Computed values

| Compound | Space group | Theory | Result |
|---|---|---|---|
| tetragonal ZrTiRh | #129 | DFT-PBEsol | volume of the conventional unit cell 100.8 Å³; number of formula units Z 2 |
| Ag2CuAsSe4 | C2 | DFT-r2SCAN | unit cell volume (Z = 2) 389.3 Å³ |
| rhombohedral SrIn2P2 | #166 | DFT-PBEsol | volume of the unit cell (hexagonal axes, Z = 3) 386.6 Å³ |
| orthorhombic CaFeO3 | #74 | r2SCAN+U | volume of the conventional unit cell 214.4 Å³; number of atoms in the cell 20; volume per atom 10.72 Å³ |
| hexagonal Ti | #191 | DFT-PBE | conventional cell volume 51.45 Å³; number of atoms in the cell 3 |
| hexagonal MgHf2Zn6 | #191 | DFT-r2SCAN | volume of the conventional unit cell 148.6 Å³; number of atoms in the cell 9 |
| rhombohedral ScGa2BN4 | #160 | PET-MAD-S 1.6 (machine-learned potential) | conventional cell volume (hexagonal axes, Z = 3) 258.3 Å³ |
| Co2MnSiO6 | P-1 | r2SCAN+U | cell volume V (Z = 2) 203.8 Å³ |
| Sr3ZrHfTiO9 | Amm2 | DFT-r2SCAN | conventional cell volume 401.9 Å³; number of atoms in the cell 30 |
| monoclinic AgAl4O7 | #12 | DFT-PBEsol | conventional cell volume 500.2 Å³; number of atoms in the cell 48 |
| CaMnCl4 | Fdd2 | r2SCAN+U | unit cell volume (48 atoms) 1213 Å³ |
| orthorhombic RaAg2SnSe4 | #23 | DFT-PBEsol | unit cell volume 451.7 Å³; number of atoms in the cell 16; volume per atom 28.23 Å³ |
| LaNb3Ga2B4 | C2/m | DFT-r2SCAN | unit-cell volume (40 atoms) 593.6 Å³ |
| monoclinic Cu2MnCl6 | #14 | r2SCAN+U | conventional cell volume (18 atoms) 385.7 Å³ |
| cubic NaI | #225 | AM05 | volume of the conventional unit cell 273.3 Å³; number of atoms in the cell 8; volume per atom 34.16 Å³ |
| orthorhombic SrNi6Zn6 | #71 | DFT-r2SCAN | volume of the conventional unit cell (Z = 2) 352.8 Å³ |
| tetragonal IrNiGe4 | #123 | DFT-PBEsol | cell volume 96.63 Å³; number of atoms in the cell 6 |
| rhombohedral CoAl | #166 | DFT-PBEsol | volume of the unit cell (hexagonal axes) 67.46 Å³; number of formula units Z 3 |
| monoclinic Li6Hf2O7 | #15 | SevenNet-0+D3(BJ) (machine-learned potential) | unit cell volume (Z = 4) 609.9 Å³; volume per atom 10.17 Å³ |
| orthorhombic Ti2VC3 | #71 | DFT-PBE | unit cell volume (Z = 2) 117.3 Å³; volume per atom 9.778 Å³ |
| cubic Mn2ZrSn | #225 | r2SCAN+rVV10 | unit cell volume 279.2 Å³; number of atoms in the cell 16; volume per atom 17.45 Å³ |
| Ru3Al | Fm-3m | DFT-r2SCAN | volume of the conventional unit cell (Z = 4) 222.6 Å³ |
| TaNb3Ir4 | Pmma | DFT-r2SCAN | unit cell volume 253.9 Å³; number of atoms in the cell 16; volume per atom 15.87 Å³ |
| tetragonal BaAuZnSb2 | #119 | r2SCAN+rVV10 | volume of the conventional unit cell 268.5 Å³; number of atoms in the cell 10; volume per atom 26.85 Å³ |
| K2NiF4-type Ca2SiO4 | - | DFT-r2SCAN | cell volume V (14 atoms) 148.0 Å³ |
| triclinic C16H20NiO10 | #2 | r2SCAN+rVV10 | cell volume V 394.8 Å³; number of formula units Z 1 |
| monoclinic Ti2NbN3 | #12 | DFT-PBE | cell volume (12 atoms) 119.9 Å³ |
| monoclinic Nb2VCr21 | #12 | DFT-HSE06 | conventional cell volume 563.2 Å³; number of atoms in the cell 48 |
| rhombohedral Ca7Ge2Bi2 | #166 | DFT-r2SCAN | unit cell volume (hexagonal axes, 33 atoms) 1092 Å³ |
| orthorhombic ScCo2GeC | #63 | DFT-r2SCAN | unit cell volume 249.6 Å³; number of atoms in the cell 20; volume per atom 12.48 Å³ |
| tetragonal NdBiSbO4Br | #139 | MACE-MPA-0 (machine-learned potential) | unit cell volume 569.0 Å³; number of atoms in the cell 32 |
| GaAl3As3Sb | R3m | r2SCAN+D3(BJ) | unit cell volume (hexagonal axes) 577.7 Å³; number of formula units Z 3; volume per atom 24.07 Å³ |